First-principles data

## Cu3Au-type SnPd<sub>3</sub>
DFT-HSE06 results
unit cell volume: 63.84 Å³
number of formula units Z: 1
volume per atom: 15.96 Å³

## Al<sub>2</sub>NiRh [P4/mmm]
DFT-PBE results
unit cell volume: 51.42 Å³
number of atoms in the cell: 4

## Co<sub>6</sub>MgP<sub>4</sub> [P-6m2]
DFT-HSE06 results
cell volume: 119.6 Å³
number of formula units Z: 1
volume per atom: 10.88 Å³

## Ta<sub>2</sub>HgO<sub>6</sub> [P4<sub>2</sub>/mnm]
BEEF-vdW results
cell volume (Z = 2): 238.8 Å³

## C<sub>8</sub>H<sub>21</sub>Cl<sub>2</sub>NOPdS<sub>2</sub> [P-1]
r²SCAN+rVV10 results
conventional cell volume: 704.9 Å³
number of formula units Z: 2

## PbRh<sub>2</sub>Gd [Fm-3m]
DFT-r2SCAN results
volume of the unit cell (Z = 4): 304.8 Å³

## Pt<sub>2</sub>Mo [Immm]
DFT-PBE results
cell volume (6 atoms): 92.34 Å³

## Ga<sub>7</sub>AsSb<sub>6</sub> [R3m]
PET-OMat-S (machine-learned potential) results
volume of the unit cell (hexagonal axes): 1223 Å³
number of formula units Z: 3

## Zn<sub>2</sub>MoTa<sub>3</sub>C<sub>2</sub> [P3m1]
DFT-PBEsol results
unit cell volume: 110.3 Å³
number of atoms in the cell: 8

## Al<sub>2</sub>In<sub>3</sub>P<sub>5</sub> [R3m]
DFT-HSE06 results
volume of the conventional unit cell (hexagonal axes, 30 atoms): 706.3 Å³

## breithauptite (NiSb)
PET-OMAD-S (machine-learned potential) results
conventional cell volume (4 atoms): 67.47 Å³
volume per atom: 16.87 Å³

## Cs<sub>3</sub>Mg<sub>3</sub>CH<sub>3</sub>Br<sub>8</sub> [Ama2]
r²SCAN+rVV10 results
volume of the unit cell: 1884 Å³
number of formula units Z: 4